Computed values

Compound	Symmetry	Method	Result
tetragonal Ti4NbNi intermetallic	P4/mmm	r2SCAN	bare intraband plasma frequency ħω_p 3.78 eV; minimum principal-axis bare plasma energy ħω_p,min 2.73 eV; energy of the lowest plasmon mode 17.63 eV; −ε1/ε2 at 633 nm 0.29; αs (opaque sample) 37 %; light transmittance τv of a 10 nm layer 23 %
orthorhombic BaPt2Ge (barium platinum germanide)	Pnma	r2SCAN	bare intraband plasma frequency ħω_p 2.59 eV; minimum principal-axis bare plasma energy ħω_p,min 1.89 eV; energy of the lowest plasmon mode 12.01 eV; −ε1/ε2 at 633 nm 0.02; αs (opaque sample) 46 %; light transmittance τv of a 10 nm layer 26 %
AuTa2Se6	C2/m	r²SCAN+rVV10	bare intraband plasma frequency ħω_p 2.02 eV; minimum principal-axis bare plasma energy ħω_p,min 0.66 eV; energy of the lowest plasmon mode 20.23 eV; αs (opaque sample) 63 %; light transmittance τv of a 10 nm layer 37 %; width of the photon-energy range with hyperbolic dispersion 0.48 eV
orthorhombic Au3GaSi (gold gallium silicide)	Cmcm	r2SCAN	bare intraband plasma frequency ħω_p 4.12 eV; minimum principal-axis bare plasma energy ħω_p,min 3.11 eV; energy of the lowest plasmon mode 9.19 eV; −ε1/ε2 at 633 nm 0.07; αs (opaque sample) 45 %; light transmittance τv of a 10 nm layer 33 %
tetragonal Sr2CaLaPt intermetallic	P4/mmm	r2SCAN	bare intraband plasma frequency ħω_p 2.64 eV; minimum principal-axis bare plasma energy ħω_p,min 2.45 eV; energy of the lowest plasmon mode 10.05 eV; −ε1/ε2 at 633 nm 0.94; αs (opaque sample) 41 %; light transmittance τv of a 10 nm layer 50 %
TaRuPt2	I4/mmm	r2SCAN	bare intraband plasma frequency ħω_p 3.72 eV; minimum principal-axis bare plasma energy ħω_p,min 3.28 eV; energy of the lowest plasmon mode 14.13 eV; αs (opaque sample) 41 %; light transmittance τv of a 10 nm layer 13 %; width of the photon-energy range with hyperbolic dispersion 0.00 eV
tetragonal Ni9Ga2Te (nickel gallium telluride)	P4/mmm	r2SCAN	bare intraband plasma frequency ħω_p 2.59 eV; minimum principal-axis bare plasma energy ħω_p,min 1.49 eV; energy of the lowest plasmon mode 17.63 eV; −ε1/ε2 at 633 nm 0.48; αs (opaque sample) 35 %; light transmittance τv of a 10 nm layer 21 %
ScRuGa5	P4/mmm	r2SCAN	bare intraband plasma frequency ħω_p 4.94 eV; minimum principal-axis bare plasma energy ħω_p,min 4.72 eV; energy of the lowest plasmon mode 15.02 eV; αs (opaque sample) 42 %; light transmittance τv of a 10 nm layer 25 %; width of the photon-energy range with hyperbolic dispersion 0.00 eV
orthorhombic CaMg6Ga intermetallic	Amm2	r2SCAN	bare intraband plasma frequency ħω_p 4.72 eV; minimum principal-axis bare plasma energy ħω_p,min 4.10 eV; energy of the lowest plasmon mode 11.10 eV; −ε1/ε2 at 633 nm 1.8; αs (opaque sample) 17 %; light transmittance τv of a 10 nm layer 25 %
hexagonal ZrNiAl intermetallic	P-62m	r2SCAN	bare intraband plasma frequency ħω_p 2.85 eV; minimum principal-axis bare plasma energy ħω_p,min 1.14 eV; energy of the lowest plasmon mode 16.43 eV; αs (opaque sample) 42 %; light transmittance τv of a 10 nm layer 17 %; width of the photon-energy range with hyperbolic dispersion 0.29 eV
monoclinic Rh6PtCu intermetallic	C2/m	r2SCAN	bare intraband plasma frequency ħω_p 4.21 eV; minimum principal-axis bare plasma energy ħω_p,min 3.80 eV; energy of the lowest plasmon mode 8.75 eV; −ε1/ε2 at 633 nm 1.1; αs (opaque sample) 18 %; light transmittance τv of a 10 nm layer 11 %
Chevrel-phase YMo6Se8	-	r2SCAN	bare intraband plasma frequency ħω_p 1.25 eV; minimum principal-axis bare plasma energy ħω_p,min 0.82 eV; energy of the lowest plasmon mode 21.32 eV; αs (opaque sample) 60 %; light transmittance τv of a 10 nm layer 28 %; width of the photon-energy range with hyperbolic dispersion 0.00 eV
tetragonal Ti4PdZn5 intermetallic	P4/mmm	r2SCAN	bare intraband plasma frequency ħω_p 2.27 eV; minimum principal-axis bare plasma energy ħω_p,min 1.20 eV; energy of the lowest plasmon mode 14.37 eV; −ε1/ε2 at 633 nm 0.11; αs (opaque sample) 43 %; light transmittance τv of a 10 nm layer 25 %
tetragonal La2Rh4PtGe3 (lanthanum rhodium platinum germanide)	P-4m2	r2SCAN	bare intraband plasma frequency ħω_p 3.19 eV; minimum principal-axis bare plasma energy ħω_p,min 1.70 eV; energy of the lowest plasmon mode 14.25 eV; −ε1/ε2 at 633 nm 0.19; αs (opaque sample) 42 %; light transmittance τv of a 10 nm layer 28 %
Ni4IrPt4	I4/mmm	r2SCAN	bare intraband plasma frequency ħω_p 5.36 eV; minimum principal-axis bare plasma energy ħω_p,min 5.30 eV; −ε1/ε2 at 633 nm 0.62; αs (opaque sample) 27 %; light transmittance τv of a 10 nm layer 16 %; width of the photon-energy range with hyperbolic dispersion 0.00 eV
RuIr2Zn	P4/mmm	r2SCAN	bare intraband plasma frequency ħω_p 6.44 eV; minimum principal-axis bare plasma energy ħω_p,min 5.44 eV; −ε1/ε2 at 633 nm 0.38; αs (opaque sample) 28 %; light transmittance τv of a 10 nm layer 14 %; width of the photon-energy range with hyperbolic dispersion 0.00 eV
tetragonal LaNiRhSnAs	P4/nmm	r2SCAN	bare intraband plasma frequency ħω_p 3.34 eV; minimum principal-axis bare plasma energy ħω_p,min 2.70 eV; energy of the lowest plasmon mode 14.59 eV; αs (opaque sample) 46 %; light transmittance τv of a 10 nm layer 28 %; width of the photon-energy range with hyperbolic dispersion 0.00 eV
tetragonal Ca2Rh4SnGe3 (calcium rhodium tin germanide)	P-4m2	r2SCAN	bare intraband plasma frequency ħω_p 3.69 eV; minimum principal-axis bare plasma energy ħω_p,min 2.47 eV; energy of the lowest plasmon mode 14.64 eV; −ε1/ε2 at 633 nm 0.59; αs (opaque sample) 39 %; light transmittance τv of a 10 nm layer 35 %
rhombohedral Ba3Pt7Cu2 intermetallic	R-3m	r2SCAN	bare intraband plasma frequency ħω_p 2.76 eV; minimum principal-axis bare plasma energy ħω_p,min 1.86 eV; energy of the lowest plasmon mode 11.73 eV; −ε1/ε2 at 633 nm 0.08; αs (opaque sample) 45 %; light transmittance τv of a 10 nm layer 21 %
cubic Ce6Mg23P (cerium magnesium phosphide)	Fm-3m	r2SCAN	bare intraband plasma frequency ħω_p 2.02 eV; energy of the lowest plasmon mode 11.06 eV; −ε1/ε2 at 633 nm 0.50; αs (opaque sample) 34 %; light transmittance τv of a 10 nm layer 27 %; average imaginary part of the interband relative permittivity (800–2500 nm) 55
rhombohedral Ag3Hf3S8 (silver hafnium sulfide)	R-3m	r2SCAN	bare intraband plasma frequency ħω_p 1.66 eV; minimum principal-axis bare plasma energy ħω_p,min 1.50 eV; energy of the lowest plasmon mode 0.83 eV; spectral width of the transmission window above the plasmon 0.00 eV; αs (opaque sample) 73 %; light transmittance τv of a 10 nm layer 61 %
tetragonal CaPdBi2 intermetallic	P4/nmm	r²SCAN+rVV10	bare intraband plasma frequency ħω_p 4.94 eV; minimum principal-axis bare plasma energy ħω_p,min 2.39 eV; energy of the lowest plasmon mode 13.41 eV; −ε1/ε2 at 633 nm 1.4; αs (opaque sample) 30 %; light transmittance τv of a 10 nm layer 45 %
orthorhombic Hf2NiZn3 intermetallic	Pmm2	r2SCAN	bare intraband plasma frequency ħω_p 4.24 eV; minimum principal-axis bare plasma energy ħω_p,min 2.97 eV; energy of the lowest plasmon mode 14.94 eV; −ε1/ε2 at 633 nm 0.07; αs (opaque sample) 42 %; light transmittance τv of a 10 nm layer 30 %
tetragonal LaZn12 intermetallic	I4/mmm	r2SCAN	bare intraband plasma frequency ħω_p 5.49 eV; minimum principal-axis bare plasma energy ħω_p,min 4.75 eV; energy of the lowest plasmon mode 12.32 eV; −ε1/ε2 at 633 nm 0.26; αs (opaque sample) 30 %; light transmittance τv of a 10 nm layer 10 %
Ti2PbC MAX phase	-	r2SCAN	bare intraband plasma frequency ħω_p 4.48 eV; minimum principal-axis bare plasma energy ħω_p,min 2.67 eV; energy of the lowest plasmon mode 15.91 eV; αs (opaque sample) 46 %; light transmittance τv of a 10 nm layer 27 %; width of the photon-energy range with hyperbolic dispersion 0.00 eV
rhombohedral CaRuRh2Ga4 intermetallic	R-3m	r2SCAN	bare intraband plasma frequency ħω_p 3.75 eV; minimum principal-axis bare plasma energy ħω_p,min 1.35 eV; energy of the lowest plasmon mode 17.00 eV; αs (opaque sample) 47 %; light transmittance τv of a 10 nm layer 24 %; width of the photon-energy range with hyperbolic dispersion 0.13 eV
orthorhombic Pd8Sn2Bi intermetallic	Immm	r2SCAN	bare intraband plasma frequency ħω_p 4.20 eV; minimum principal-axis bare plasma energy ħω_p,min 3.65 eV; −ε1/ε2 at 633 nm 0.43; αs (opaque sample) 36 %; light transmittance τv of a 10 nm layer 27 %; width of the photon-energy range with hyperbolic dispersion 0.00 eV
orthorhombic Sr2Zn2Sn3 intermetallic	Cmcm	r2SCAN	bare intraband plasma frequency ħω_p 2.78 eV; minimum principal-axis bare plasma energy ħω_p,min 1.85 eV; energy of the lowest plasmon mode 11.95 eV; αs (opaque sample) 43 %; light transmittance τv of a 10 nm layer 18 %; width of the photon-energy range with hyperbolic dispersion 0.00 eV
tetragonal La2PdPt3Si4 (lanthanum palladium platinum silicide)	P-4m2	r2SCAN	bare intraband plasma frequency ħω_p 4.36 eV; minimum principal-axis bare plasma energy ħω_p,min 2.39 eV; energy of the lowest plasmon mode 15.83 eV; −ε1/ε2 at 633 nm 0.08; αs (opaque sample) 44 %; light transmittance τv of a 10 nm layer 38 %
La2Ir3AuGa4	P-4m2	r2SCAN	bare intraband plasma frequency ħω_p 3.90 eV; minimum principal-axis bare plasma energy ħω_p,min 2.62 eV; energy of the lowest plasmon mode 13.61 eV; −ε1/ε2 at 633 nm 0.13; αs (opaque sample) 40 %; light transmittance τv of a 10 nm layer 26 %
orthorhombic YCu4Si2 (yttrium copper silicide)	Cmmm	r2SCAN	bare intraband plasma frequency ħω_p 6.13 eV; minimum principal-axis bare plasma energy ħω_p,min 5.71 eV; energy of the lowest plasmon mode 15.81 eV; −ε1/ε2 at 633 nm 0.17; αs (opaque sample) 37 %; light transmittance τv of a 10 nm layer 36 %
orthorhombic La2YRhPd2Sn3	Amm2	r2SCAN	bare intraband plasma frequency ħω_p 2.78 eV; minimum principal-axis bare plasma energy ħω_p,min 2.36 eV; energy of the lowest plasmon mode 13.30 eV; αs (opaque sample) 50 %; light transmittance τv of a 10 nm layer 25 %; width of the photon-energy range with hyperbolic dispersion 0.00 eV